* VSiO3 (No. 15): r2SCAN cell volume V (40 atoms) 417.2 Å³, volume per atom 10.43 Å³
* Cs2SICl3Br2 (No. 42): LDA cell volume V (Z = 4) 1087 Å³
* iridium(IV) selenide (IrSe2) (No. 62): r2SCAN+D3 cell volume V 468.5 Å³, number of atoms in the cell 24
* InNi2Sn (No. 123): HSE06 cell volume V (4 atoms) 60.88 Å³
* InGaPSb (No. 25): r2SCAN cell volume V (4 atoms) 108.8 Å³
* In6ScBN8 (No. 111): MACE-MPA-0 (machine-learned potential) cell volume V (Z = 1) 226.6 Å³
* TaNbAl (No. 107): PBEsol cell volume V 102.2 Å³, number of atoms in the cell 6
* LaYSeS (Cm): r2SCAN+SOC cell volume V (8 atoms) 197.4 Å³, volume per atom 24.68 Å³
* erbium monoarsenide (ErAs) (No. 216): SevenNet-0 (machine-learned potential) cell volume V 261.4 Å³, number of formula units Z 4
* AlBr2F (No. 71): r2SCAN+rVV10 cell volume V (Z = 2) 166.6 Å³
* Sr5LaMg2Ag4 (No. 139): SevenNet-l3i5 (machine-learned potential) cell volume V 777.5 Å³, number of atoms in the cell 24
* PtSSe (No. 8): r2SCAN+D3(BJ) cell volume V 361.8 Å³, number of formula units Z 6
* ScInSe2 (No. 166): PBEsol cell volume V (hexagonal axes, Z = 3) 289.9 Å³
* Cs2RbTl3I6 (C2/m): PET-OMat-S (machine-learned potential) cell volume V (24 atoms) 1232 Å³
* Ca2Pt2SiGe5 (Amm2): MACE-MPA-0 (machine-learned potential) cell volume V 400.0 Å³, number of formula units Z 2
* Pb2SeS3 (Fmm2): PBEsol cell volume V 570.1 Å³, number of formula units Z 4
* Pt3HgIn2 (No. 123): r2SCAN cell volume V 106.6 Å³, number of formula units Z 1, volume per atom 17.77 Å³
* NaLi2Cu3Cl6 (No. 157): PBE+U cell volume V 261.3 Å³, number of formula units Z 1
* metallic silver (Ag) (No. 225): r2SCAN cell volume V (4 atoms) 69.15 Å³, volume per atom 17.29 Å³
* RbCaV3O9 (No. 188): PBE+U cell volume V 531.7 Å³, number of atoms in the cell 28
* PbPo (Fm-3m): r2SCAN+rVV10 cell volume V 290.0 Å³, number of formula units Z 4
* SrLaPd2Sb2 (No. 164): PBEsol cell volume V (Z = 1) 153.4 Å³
* RhPt2AlGa (No. 65): MACE-MPA-0 (machine-learned potential) cell volume V (Z = 4) 298.6 Å³
* HfCoNiSi2 (No. 119): r2SCAN cell volume V (10 atoms) 133.3 Å³
* Ba2NI (No. 166): r2SCAN cell volume V (hexagonal axes, 12 atoms) 382.7 Å³
* In4As3P (No. 215): LDA cell volume V 212.4 Å³, number of formula units Z 1, volume per atom 26.55 Å³
* KSnGeH (P3m1): r2SCAN cell volume V (Z = 1) 100.9 Å³
* Pb3ZnSn2Te6 (No. 38): PET-OMAD-S (machine-learned potential) cell volume V 745.4 Å³, number of atoms in the cell 24, volume per atom 31.06 Å³
* TiZr3 (No. 221): MACE-MPA-0 (machine-learned potential) cell volume V 86.80 Å³, number of atoms in the cell 4
* KSrP (No. 166): SOGGA cell volume V (hexagonal axes, 18 atoms) 596.5 Å³, volume per atom 33.14 Å³
* LaYPo2 (No. 123): PET-MAD-S 1.6 (machine-learned potential) cell volume V (Z = 1) 135.5 Å³
* Ga4Al2P3As3 (No. 115): LDA cell volume V (12 atoms) 251.9 Å³